Computed values

compound & symmetry & system & theory & result \\
\hline
CuNb2Sb3 & P-4m2 & +1.5% uniaxial strain along [001], other dimensions held & PET-MAD-S 1.6 (machine-learned potential) & lowest optical phonon frequency at Γ (imaginary shown as negative) 86.04 cm-1 \\
calcium manganese boride CaMnB$_4$ & #65 & - & DFT-r2SCAN & imaginary part of the interband dielectric function at 3 eV 12; imaginary part of the interband dielectric function at 5 eV 6.8 \\
zirconium titanium tin sulfide ZrTi$_2$SnS$_8$ & #10 & +1.5% (001) biaxial strain & r2SCAN+D3(BJ) & lowest optical phonon frequency at Γ (imaginary shown as negative) -93.06 cm-1 \\
Tl$_2$InSbBr$_6$ & #146 & 121Sb Mössbauer effect & r2SCAN+rVV10 & δ$_{IS}$ (Sb, rel. to InSb) -8.65 mm/s; quadrupole coupling eQV_zz at the Sb site 2.59 mm/s; V$_{zz}$(Sb) -5.90 ×10²¹ V/m²; antimony electric field gradient (EFG) asymmetry parameter 0.00 \\
fluorite CaF$_2$ & - & $\mathrm{Bi_{Ca}}$ defect, substitution level 1/16 & DFT (LDA) & net magnetic moment of the simulation cell (spin only) 1 μ_B; maximum spin magnetic moment on a single atom 0.312 μ_B \\
HfTi$_2$Nb$_2$ intermetallic & #11 & - & DFT-r2SCAN & DOS at the Fermi level 0.93 per eV per atom \\
Co7Pd & P-6m2 & - & MACE-MPA-0 (machine-learned potential) & V/N 11.5 A^3/atom \\
Th$_2$S$_2$SeH$_2$ & #166 & isolated sheet, 3-layer & HSEsol & calculated electronic band gap 3.48 eV \\
barium palladium arsenide BaPdAs$_2$ & #63 & - & DFT-r2SCAN & V/N 23.6 A^3/atom \\
indium aluminum molybdenum oxide InAlMoO$_6$ & #102 & - & DFT-r2SCAN & effective hole mass parallel to the ab plane 1.7 mₑ; hole effective mass along the c axis 2.4 mₑ \\
Sr2PdAg3In4 & P-4m2 & - & DFT-r2SCAN & free-carrier plasma energy without interband screening 5.20 eV; minimum principal-axis bare plasma energy ħω_p,min 3.70 eV; lowest plasmon energy 9.63 eV; −Re(ε)/Im(ε) at a wavelength of 633 nm 1.5; percentage of solar radiation absorbed by an opaque slab 27 %; fraction of daylight transmitted by a 10-nm-thick film 41 % \\
Sr2MnCrO6 & P4/mmm & - & r2SCAN+U & Drude plasma frequency 1.77 eV; root-mean-square Fermi velocity 2.27 ×10⁵ m/s; resistivity–mean free path product (ρλ) 37.0 ×10⁻¹⁶ Ω m²; ω$_p$,min 1.29 eV; max. plasma freq. 2.46 eV; resistivity × MFP along the best axis 20.4 ×10⁻¹⁶ Ω m² \\